Calculated properties

crystal, space group, system, theory, result
TaMo, "P4/nmm, tetragonal", -, DFT-r2SCAN, G 83.9 GPa; Young modulus 225 GPa; Poisson ratio 0.34; volumetric mass density 13.8 g/cm3; bulk modulus of elasticity 238 GPa; universal anisotropy index (5G_V/GR + KV/KR − 6) 0.57
Fe₄NiRh₅, "P4/mmm, tetragonal", -, r2SCAN + SOC, μ₀M_spin 1.71 T
YGaTe3, Ama2, -, r2SCAN+rVV10 shifted to the HSE06 gap, static refractive index n(0) 2.83; high-frequency relative permittivity 8.03; refractive index at 589 nm 3.34; double refraction at long wavelengths 0.188; birefringence Δn at 589 nm 0.444; direct optical absorption onset E_onset at 1 μm⁻¹ 1.75 eV
HfSb, "P2₁3, cubic", "Zr_Hf center, site fraction 1/16", DFT-PBEsol, substitutional energy -0.36 eV
KNa2YSi6O15, Imma, at 300 K, DFT-r2SCAN, frequency at which the normalised accumulated lattice thermal conductivity reaches 50% 51 1/cm; frequency at which the normalised accumulated lattice thermal conductivity reaches 90% 198 1/cm
BaCaGeS₄, "P2₁/m, monoclinic", -, r2SCAN+rVV10, electron effective mass 0.88 m_e
(0001) MoFe₂ Laves phase surface, -, Fe termination above Mo, DFT-r2SCAN, vacuum work function 3.65 eV
galena (lead(II) sulfide), -, mobile electrons, HSE06 + SOC, (PF/τ)_max (300 K) 4.6 ×10¹⁰ W/(m K² s); (PF/τ)_max (600 K) 18 ×10¹⁰ W/(m K² s); (PF/τ)_max (900 K) 40 ×10¹⁰ W/(m K² s)